Computed values

Q: What does Boltzmann equation in PET-OMat, on a structure that the potential relaxed and DFT didn't give for K2Ni3Te4 in Fddd (temperature: 300)?
A: The MLIP-BTE ⟨κ_lat⟩ at room temperature is 0.52 W/(m·K), the largest principal value of the lattice thermal conductivity tensor at room temperature (machine learning interatomic potential, phonon BTE) is 0.67 W/(m·K), the κL along the lowest-κ direction at room temperature (MLIP, BTE) is 0.25 W/(m·K), the max/min LTC anisotropy at room temperature (MLIP-BTE) is 2.72, the directionally averaged lattice thermal conductivity κL of the isotopically pure crystal at room temperature from the phonon BTE with an ML potential is 0.53 W/(m·K) and the average phonon broadening relative to mode frequency at room temperature from the BTE with a machine-learning force field is 4.8 %.

Task: estimate the Boltzmann equation in PET-MAD, on a structure that the potential relaxed and DFT didn't result for ZnAu2O4 in I41/a (temperature: 300).
Answer: MLIP-BTE ⟨κ_lat⟩ at room temperature 4.57 W/(m·K), largest principal value of the lattice thermal conductivity tensor at room temperature (machine learning interatomic potential, phonon BTE) 4.85 W/(m·K), κL along the lowest-κ direction at room temperature (MLIP, BTE) 4.41 W/(m·K), max/min LTC anisotropy at room temperature (MLIP-BTE) 1.10, directionally averaged lattice thermal conductivity κL of the isotopically pure crystal at room temperature from the phonon BTE with an ML potential 4.62 W/(m·K) and average phonon broadening relative to mode frequency at room temperature from the BTE with a machine-learning force field 1.9 %

Q: What does Boltzmann equation in PET-MAD, on a structure that the potential relaxed and DFT didn't give for Ba9Ca3La4Sb12 in R3 (temperature: 300)?
A: The MLIP-BTE ⟨κ_lat⟩ at room temperature is 0.72 W/(m·K), the largest principal value of the lattice thermal conductivity tensor at room temperature (machine learning interatomic potential, phonon BTE) is 0.79 W/(m·K), the κL along the lowest-κ direction at room temperature (MLIP, BTE) is 0.68 W/(m·K), the max/min LTC anisotropy at room temperature (MLIP-BTE) is 1.16, the directionally averaged lattice thermal conductivity κL of the isotopically pure crystal at room temperature from the phonon BTE with an ML potential is 0.72 W/(m·K) and the average phonon broadening relative to mode frequency at room temperature from the BTE with a machine-learning force field is 2.2 %.

Task: estimate the Boltzmann equation in PET-MAD (on a structure that the potential relaxed and DFT didn't) result for BaTe2 in I4/mcm (temperature: 300).
Answer: MLIP-BTE ⟨κ_lat⟩ at room temperature 1.60 W/(m·K), largest principal value of the lattice thermal conductivity tensor at room temperature (machine learning interatomic potential, phonon BTE) 1.70 W/(m·K), κL along the lowest-κ direction at room temperature (MLIP, BTE) 1.50 W/(m·K), max/min LTC anisotropy at room temperature (MLIP-BTE) 1.10, directionally averaged lattice thermal conductivity κL of the isotopically pure crystal at room temperature from the phonon BTE with an ML potential 1.60 W/(m·K) and average phonon broadening relative to mode frequency at room temperature from the BTE with a machine-learning force field 2.4 %

Q: What does Boltzmann equation in PET-MAD, on a structure that the potential relaxed and DFT didn't give for ZrIBr in P-3m1 (temperature: 300)?
A: The MLIP-BTE ⟨κ_lat⟩ at room temperature is 11.52 W/(m·K), the largest principal value of the lattice thermal conductivity tensor at room temperature (machine learning interatomic potential, phonon BTE) is 16.98 W/(m·K), the κL along the lowest-κ direction at room temperature (MLIP, BTE) is 0.59 W/(m·K), the max/min LTC anisotropy at room temperature (MLIP-BTE) is 28.92, the directionally averaged lattice thermal conductivity κL of the isotopically pure crystal at room temperature from the phonon BTE with an ML potential is 11.71 W/(m·K) and the average phonon broadening relative to mode frequency at room temperature from the BTE with a machine-learning force field is 0.7 %.

Q: What does Boltzmann equation in PET-MAD, on a structure that the potential relaxed and DFT didn't give for RbAuO2 in Cmcm (temperature: 300)?
A: The MLIP-BTE ⟨κ_lat⟩ at room temperature is 4.35 W/(m·K), the largest principal value of the lattice thermal conductivity tensor at room temperature (machine learning interatomic potential, phonon BTE) is 10.70 W/(m·K), the κL along the lowest-κ direction at room temperature (MLIP, BTE) is 0.80 W/(m·K), the max/min LTC anisotropy at room temperature (MLIP-BTE) is 13.36, the directionally averaged lattice thermal conductivity κL of the isotopically pure crystal at room temperature from the phonon BTE with an ML potential is 4.37 W/(m·K) and the average phonon broadening relative to mode frequency at room temperature from the BTE with a machine-learning force field is 3.0 %.

Q: What does Boltzmann equation in PET-OMAD (on a structure that the potential relaxed and DFT didn't) give for CdZrTeO6 in P312 (temperature: 300)?
A: The MLIP-BTE ⟨κ_lat⟩ at room temperature is 3.60 W/(m·K), the largest principal value of the lattice thermal conductivity tensor at room temperature (machine learning interatomic potential, phonon BTE) is 3.90 W/(m·K), the κL along the lowest-κ direction at room temperature (MLIP, BTE) is 2.90 W/(m·K), the max/min LTC anisotropy at room temperature (MLIP-BTE) is 1.37, the directionally averaged lattice thermal conductivity κL of the isotopically pure crystal at room temperature from the phonon BTE with an ML potential is 3.60 W/(m·K) and the average phonon broadening relative to mode frequency at room temperature from the BTE with a machine-learning force field is 2.0 %.

Task: estimate the Boltzmann equation in PET-MAD, on a structure that the potential relaxed and DFT didn't result for NbS2I2 in C2/m (temperature: 300).
Answer: MLIP-BTE ⟨κ_lat⟩ at room temperature 2.40 W/(m·K), largest principal value of the lattice thermal conductivity tensor at room temperature (machine learning interatomic potential, phonon BTE) 4.00 W/(m·K), κL along the lowest-κ direction at room temperature (MLIP, BTE) 0.37 W/(m·K), max/min LTC anisotropy at room temperature (MLIP-BTE) 10.93, directionally averaged lattice thermal conductivity κL of the isotopically pure crystal at room temperature from the phonon BTE with an ML potential 2.40 W/(m·K) and average phonon broadening relative to mode frequency at room temperature from the BTE with a machine-learning force field 1.8 %

Q: What does Boltzmann equation in PET-MAD (on a structure that the potential relaxed and DFT didn't) give for AcZnPO in P4/nmm (temperature: 300)?
A: The MLIP-BTE ⟨κ_lat⟩ at room temperature is 5.70 W/(m·K), the largest principal value of the lattice thermal conductivity tensor at room temperature (machine learning interatomic potential, phonon BTE) is 7.80 W/(m·K), the directionally averaged lattice thermal conductivity κL of the isotopically pure crystal at room temperature from the phonon BTE with an ML potential is 5.80 W/(m·K), the average phonon broadening relative to mode frequency at room temperature from the BTE with a machine-learning force field is 1.8 % and the phonon mean free path at which the normalized cumulative κL reaches 0.5 (BTE with an MLFF, T = 300 K) is 19.2 nm.

Task: estimate the Boltzmann equation in PET-OMAD, on a structure that the potential relaxed and DFT didn't result for RbP2N3F2 in Fdd2 (temperature: 300).
Answer: MLIP-BTE ⟨κ_lat⟩ at room temperature 2.02 W/(m·K), largest principal value of the lattice thermal conductivity tensor at room temperature (machine learning interatomic potential, phonon BTE) 2.47 W/(m·K), κL along the lowest-κ direction at room temperature (MLIP, BTE) 1.46 W/(m·K), max/min LTC anisotropy at room temperature (MLIP-BTE) 1.69, directionally averaged lattice thermal conductivity κL of the isotopically pure crystal at room temperature from the phonon BTE with an ML potential 2.02 W/(m·K) and average phonon broadening relative to mode frequency at room temperature from the BTE with a machine-learning force field 2.4 %

Task: estimate the Boltzmann equation in PET-MAD, on a structure that the potential relaxed and DFT didn't result for RbKPtBi2 in Cmcm (temperature: 300).
Answer: MLIP-BTE ⟨κ_lat⟩ at room temperature 0.31 W/(m·K), largest principal value of the lattice thermal conductivity tensor at room temperature (machine learning interatomic potential, phonon BTE) 0.37 W/(m·K), κL along the lowest-κ direction at room temperature (MLIP, BTE) 0.26 W/(m·K), max/min LTC anisotropy at room temperature (MLIP-BTE) 1.42, directionally averaged lattice thermal conductivity κL of the isotopically pure crystal at room temperature from the phonon BTE with an ML potential 0.31 W/(m·K) and average phonon broadening relative to mode frequency at room temperature from the BTE with a machine-learning force field 6.8 %

Q: What does Boltzmann equation in PET-MAD, on a structure that the potential relaxed and DFT didn't give for TlLaTe4 in P4/n (temperature: 300)?
A: The MLIP-BTE ⟨κ_lat⟩ at room temperature is 0.48 W/(m·K), the largest principal value of the lattice thermal conductivity tensor at room temperature (machine learning interatomic potential, phonon BTE) is 0.60 W/(m·K), the κL along the lowest-κ direction at room temperature (MLIP, BTE) is 0.24 W/(m·K), the max/min LTC anisotropy at room temperature (MLIP-BTE) is 2.55, the directionally averaged lattice thermal conductivity κL of the isotopically pure crystal at room temperature from the phonon BTE with an ML potential is 0.48 W/(m·K) and the average phonon broadening relative to mode frequency at room temperature from the BTE with a machine-learning force field is 4.3 %.

Task: estimate the Boltzmann equation in PET-MAD (on a structure that the potential relaxed and DFT didn't) result for PdSiTe in P213 (temperature: 300, grain: 50).
Answer: MLIP-BTE ⟨κ_lat⟩ at room temperature 15.50 W/(m·K), largest principal value of the lattice thermal conductivity tensor at room temperature (machine learning interatomic potential, phonon BTE) 15.50 W/(m·K), κL along the lowest-κ direction at room temperature (MLIP, BTE) 15.5 W/(m·K), max/min LTC anisotropy at room temperature (MLIP-BTE) 1.00, directionally averaged lattice thermal conductivity κL of the isotopically pure crystal at room temperature from the phonon BTE with an ML potential 16.30 W/(m·K) and average phonon broadening relative to mode frequency at room temperature from the BTE with a machine-learning force field 0.4 %

Task: estimate the Boltzmann equation in PET-MAD, on a structure that the potential relaxed and DFT didn't result for KSb in P212121 (temperature: 300).
Answer: MLIP-BTE ⟨κ_lat⟩ at room temperature 0.39 W/(m·K), largest principal value of the lattice thermal conductivity tensor at room temperature (machine learning interatomic potential, phonon BTE) 0.54 W/(m·K), κL along the lowest-κ direction at room temperature (MLIP, BTE) 0.24 W/(m·K), max/min LTC anisotropy at room temperature (MLIP-BTE) 2.23, directionally averaged lattice thermal conductivity κL of the isotopically pure crystal at room temperature from the phonon BTE with an ML potential 0.39 W/(m·K) and average phonon broadening relative to mode frequency at room temperature from the BTE with a machine-learning force field 4.8 %